Computed values

CuPtGe₂O₇ in Cmmm by r2SCAN+U -> M_tot per f.u. 0.00 Bohr magnetons